Ba4AuS3 (space group Pmmm)
functional: r²SCAN+rVV10
magnetic moment at the Au site: 0.04 μB

monoclinic NbNpBa2O6 (space group C2/m)
functional: r²SCAN
magnetic moment at the Np site: 3.16 μB
magnetic moment at the Nb site: 0.14 μB

BaCr(PO4)2 (space group C2/m)
functional: r²SCAN+U
magnetic moment at the Cr site: 1.78 μB

trigonal UCdCsBr6 (space group P312)
functional: r²SCAN+U
magnetic moment at the U site: 2.79 μB